Calculated properties

Calculations on Zr2RhGa (P21/m) with r2SCAN yield a 4d orbital population per Zr atom (occupied states) of 2.9, an EF-referenced center of mass of the occupied Zr 4d partial DOS of -2.14 eV, a 4d orbital population per Rh atom (occupied states) of 8.2, an EF-referenced center of mass of the occupied Rh 4d partial DOS of -3.14 eV, a 4s orbital population per Ga atom (occupied states) of 1.2 and an EF-referenced center of mass of the occupied Ga 4s partial DOS of -6.66 eV.

Calculations on FeRh6Ga (C2/m) with r2SCAN yield a 3d orbital population per Fe atom (occupied states) of 6.4, an EF-referenced center of mass of the occupied Fe 3d partial DOS of -3.72 eV, a 4d orbital population per Rh atom (occupied states) of 8.2, an EF-referenced center of mass of the occupied Rh 4d partial DOS of -3.00 eV, a 4s orbital population per Ga atom (occupied states) of 1.2 and an EF-referenced center of mass of the occupied Ga 4s partial DOS of -7.54 eV.

Calculations on AcScO₂S (No. 99) with r2SCAN yield a 3d orbital population per Sc atom (occupied states) of 1.2, a centre of gravity of the occupied Sc 3d states with respect to the top of the valence band of -2.37 eV, a 6d orbital population per Ac atom (occupied states) of 1.3, a centre of gravity of the occupied Ac 6d states with respect to the top of the valence band of -2.40 eV, a 5f orbital population per Ac atom (occupied states) of 0.5 and a centre of gravity of the occupied Ac 5f states with respect to the top of the valence band of -1.88 eV.

Calculations on SrLaGaGe (No. 38) with r2SCAN yield a 4p orbital population per Ga atom (occupied states) of 2.5, an EF-referenced center of mass of the occupied Ga 4p partial DOS of -1.64 eV, a 4s orbital population per Ge atom (occupied states) of 1.4, an EF-referenced center of mass of the occupied Ge 4s partial DOS of -8.28 eV, a 4p orbital population per Ge atom (occupied states) of 3.1 and an EF-referenced center of mass of the occupied Ge 4p partial DOS of -2.11 eV.

Calculations on ScCu2Ge2 (I4/mmm) with r2SCAN yield a 3d orbital population per Sc atom (occupied states) of 1.9, an EF-referenced center of mass of the occupied Sc 3d partial DOS of -2.23 eV, a 3d orbital population per Cu atom (occupied states) of 9.7, an EF-referenced center of mass of the occupied Cu 3d partial DOS of -3.81 eV, a 4s orbital population per Ge atom (occupied states) of 1.4 and an EF-referenced center of mass of the occupied Ge 4s partial DOS of -9.70 eV.

Calculations on Hf2Au3 (I4/mmm) with r2SCAN yield a 5d orbital population per Hf atom (occupied states) of 3.1, an EF-referenced center of mass of the occupied Hf 5d partial DOS of -2.98 eV, a 5d orbital population per Au atom (occupied states) of 9.5 and an EF-referenced center of mass of the occupied Au 5d partial DOS of -5.49 eV.

With r2SCAN, we obtain for Sc2Pd4GeSi (Amm2) a 3d orbital population per Sc atom (occupied states) of 1.8, an EF-referenced center of mass of the occupied Sc 3d partial DOS of -2.25 eV, a 4d orbital population per Pd atom (occupied states) of 9.2, an EF-referenced center of mass of the occupied Pd 4d partial DOS of -3.73 eV, a 4s orbital population per Ge atom (occupied states) of 1.4 and an EF-referenced center of mass of the occupied Ge 4s partial DOS of -9.35 eV.

With r2SCAN, we obtain for Nb2VW3Mo6 (Immm) a 4d orbital population per Nb atom (occupied states) of 4.2, an EF-referenced center of mass of the occupied Nb 4d partial DOS of -2.54 eV, a 3d orbital population per V atom (occupied states) of 3.8, an EF-referenced center of mass of the occupied V 3d partial DOS of -1.80 eV, a 5d orbital population per W atom (occupied states) of 4.9 and an EF-referenced center of mass of the occupied W 5d partial DOS of -2.59 eV.

With r2SCAN, we obtain for NbW₂Ir₃ (No. 123) a 4d orbital population per Nb atom (occupied states) of 4.2, an EF-referenced center of mass of the occupied Nb 4d partial DOS of -2.54 eV, a 5d orbital population per W atom (occupied states) of 4.9, an EF-referenced center of mass of the occupied W 5d partial DOS of -3.25 eV, a 5d orbital population per Ir atom (occupied states) of 7.8 and an EF-referenced center of mass of the occupied Ir 5d partial DOS of -3.49 eV.

Calculations on ordered Ta₁.₅Nb₀.₅GaC (No. 156) with r2SCAN yield a 4p orbital population per Ga atom (occupied states) of 2.2, an EF-referenced center of mass of the occupied Ga 4p partial DOS of -3.42 eV, a 2p orbital population per C atom (occupied states) of 3.2 and an EF-referenced center of mass of the occupied C 2p partial DOS of -5.25 eV.

With r2SCAN, we obtain for monoclinic niobium oxyphosphate a 4d orbital population per Nb atom (occupied states) of 2.5, a centre of gravity of the occupied Nb 4d states with respect to the top of the valence band of -3.98 eV, a 3p orbital population per P atom (occupied states) of 1.0, a centre of gravity of the occupied P 3p states with respect to the top of the valence band of -5.16 eV, a 2p orbital population per O atom (occupied states) of 4.9 and a centre of gravity of the occupied O 2p states with respect to the top of the valence band of -2.70 eV.

Calculations on Na₃VOS₃ (No. 36) with r2SCAN yield a 3d orbital population per V atom (occupied states) of 3.5, a centre of gravity of the occupied V 3d states with respect to the top of the valence band of -2.77 eV, a 2p orbital population per O atom (occupied states) of 4.8, a centre of gravity of the occupied O 2p states with respect to the top of the valence band of -3.47 eV, a 3p orbital population per S atom (occupied states) of 4.9 and a centre of gravity of the occupied S 3p states with respect to the top of the valence band of -1.39 eV.

With r2SCAN, we obtain for BaEu2F8 (C2/m) a 5p orbital population per Ba atom (occupied states) of 5.9, a centre of gravity of the occupied Ba 5p states with respect to the top of the valence band of -9.71 eV, a 5d orbital population per Eu atom (occupied states) of 0.9, a centre of gravity of the occupied Eu 5d states with respect to the top of the valence band of -3.38 eV, a 4f orbital population per Eu atom (occupied states) of 6.1 and a centre of gravity of the occupied Eu 4f states with respect to the top of the valence band of -0.54 eV.

With r2SCAN, we obtain for ZrRhSi (No. 11) a 4d orbital population per Zr atom (occupied states) of 3.1, an EF-referenced center of mass of the occupied Zr 4d partial DOS of -2.37 eV, a 4d orbital population per Rh atom (occupied states) of 8.3, an EF-referenced center of mass of the occupied Rh 4d partial DOS of -2.97 eV, a 3p orbital population per Si atom (occupied states) of 2.9 and an EF-referenced center of mass of the occupied Si 3p partial DOS of -3.40 eV.

With r2SCAN, we obtain for La₃SbN₂ (No. 59) a 5p orbital population per Sb atom (occupied states) of 3.9, a centre of gravity of the occupied Sb 5p states with respect to the top of the valence band of -1.65 eV, a 2p orbital population per N atom (occupied states) of 3.9 and a centre of gravity of the occupied N 2p states with respect to the top of the valence band of -2.31 eV.

With r2SCAN+rVV10, we obtain for PdSe₆Br₂ (No. 2) a 4d orbital population per Pd atom (occupied states) of 8.9, a centre of gravity of the occupied Pd 4d states with respect to the top of the valence band of -2.47 eV, a 4p orbital population per Se atom (occupied states) of 4.0, a centre of gravity of the occupied Se 4p states with respect to the top of the valence band of -3.40 eV, a 4p orbital population per Br atom (occupied states) of 5.4 and a centre of gravity of the occupied Br 4p states with respect to the top of the valence band of -2.48 eV.